First-principles data

Task: estimate the r²SCAN result for ScB2C (P42/mbc, no. 135).
Answer: magnetic moment per formula unit 0.00 μB

Task: estimate the r2SCAN+rVV10 result for KF5 (Imm2, no. 44).
Answer: magnetic moment per formula unit 0.00 μB